First-principles data

AgMnCl3 in R-3 | r²SCAN+U | density: 3.91 g/cc | decomposition energy ΔE<sub>d</sub> (compound minus competing phases): 7 meV/atom
MgZnSnO4 in Pmc21 | MACE-MPA-0+D3(BJ) (machine-learned potential) | bulk modulus K: 94 GPa
PbSnS2 in Pmc21 | r²SCAN, of the electrons alone, at long wavelengths | optical anisotropy Δn: 0.256 | optical refractive index: 3.451
BCLa<sub>2</sub>O<sub>2</sub> in I4mm, No. 107 | r²SCAN | cell volume per atom: 17.7 Å³/atom
SeSiZr in P4/nmm, No. 129 | GGA-PBEsol | polycrystalline shear modulus in the Voigt-Reuss-Hill approximation: 81.60 GPa | E<sub>VRH</sub>: 198.6 GPa | elastic stiffness constant C<sub>11</sub>: 240.9 GPa | elastic stiffness constant C<sub>12</sub>: 71.23 GPa | elastic stiffness constant C<sub>13</sub>: 80.71 GPa | elastic stiffness constant C<sub>33</sub>: 137.9 GPa
Li<sub>2</sub>Mo<sub>2</sub>N<sub>4</sub>Zn in R-3m, No. 166 | r²SCAN, harmonic | lowest Γ-point optical phonon frequency (r2SCAN, negative if imaginary): 86 cm-1 | highest optical phonon frequency at the Gamma point calculated with r2SCAN without LO/TO splitting: 770 cm-1 | lowest r2SCAN phonon frequency at zone-boundary points q = G/2 (negative if imaginary): 48 cm-1 | frequency of the leading phonon instability in r²SCAN (negative, 0 if no mode is unstable): 0 cm-1 | highest phonon frequency calculated with r2SCAN: 770 cm-1 | mean phonon wavenumber at the r²SCAN level: 444 cm-1
rock-salt NY in Fm-3m, No. 225 | GGA-PBEsol (remark: without LO-TO splitting) | highest phonon wavenumber at q = 0 (without LO–TO splitting): 185 cm-1
AlNaS<sub>6</sub>Si<sub>2</sub> in Cc, No. 9, temperature: 300 | GGA-PBEsol | phonon thermal conductivity κ<sub>ph</sub> in the best heat-conducting direction at room temperature (Boltzmann transport, PBEsol functional): 1.24 W/(m K) | PBEsol-BTE mean phonon thermal conductivity at room temperature neglecting phonon-isotope scattering: 0.87 W/(m K) | PBEsol-BTE ratio of four-phonon to total scattering for heat-transporting modes at room temperature: 28 % | MFP above which phonons contribute half of κ<sub>L</sub> at room temperature from the Boltzmann transport equation with PBEsol: 4.5 nm